CoCdO2 [R-3m] (on the lattice of CoNiO2) was studied in LAK, where its electronic density of states near the Fermi level (within about 0.2 eV) equals 0.824 states/eV per atom, its mean magnitude of the group velocity on the Fermi surface equals 0.953 10⁵ m/s, its spin polarization near EF equals -99.95 % and its largest single-site spin moment (m_max) equals 2.642 μB. Within LDA, NaPCO [R3m, rhombohedral] is found to have a conduction-band effective mass of 1.34 m0. Within r2SCAN, CaZnSi [P63/mmc] is found to have a V/N of 21.0 Å3/atom. Within SevenNet-0 (machine-learned potential), Hf2N2Te [P-3m1] is found to have a V/N of 16.4 Å3/atom. Within r²SCAN+U, BaMn2(PO4)2 [R-3, rhombohedral] is found to have a calculated density of 4.41 g/cc. Within r²SCAN+rVV10, cesium strontium chloride [Cmcm, orthorhombic] is found to have an enthalpy of formation of -2.69 eV atom⁻¹. BaAuGe [P-6m2, hexagonal] was studied in r2SCAN, where its calculated density equals 7.97 g/cc, its energy relative to competing phases equals 37 meV per atom, its E_coh equals 3.84 eV atom⁻¹ and its total DOS at the Fermi energy equals 0.79 per eV per atom. Within PBEsol, MgZn2Se2Te [P3m1, trigonal] is found to have a calculated density of 4.767 g/cc, a mean NN distance of 2.488 Å, a cell length a of 4.163 Å, a cell length c of 10.23 Å and an average Mg-site bond length (4 nearest neighbors) of 2.612 Å. Within PBEsol, strontiofluorite (strontium difluoride) (under 20 GPa pressure) is found to have a conduction-band effective mass of 0.51 m0. Within r2SCAN, indium sesquitelluride [Imm2, orthorhombic] is found to have a net spin moment of 0.00 μ_B/atom. Within PET-OMAD-S (machine-learned potential), BaMg2As2 [C2/m] is found to have an elastic-constant Debye temperature TD of 307.0 K. UPtAs [P6_3mc, hexagonal] was studied in r2SCAN, where its maximum local magnetic moment equals 2.58 μB, its net magnetization equals 0.55 T, its unsigned degree of spin polarisation at EF equals 81 % and its energy advantage of parallel spin alignment over the best alternative arrangement equals 6 meV per magnetic atom.